ScPtZn (space group No. 63) by PBE → total magnetic moment per formula unit 0.00 μB
BeIn2SiO6 (space group No. 14) by r2SCAN → total magnetic moment per formula unit 0.00 μB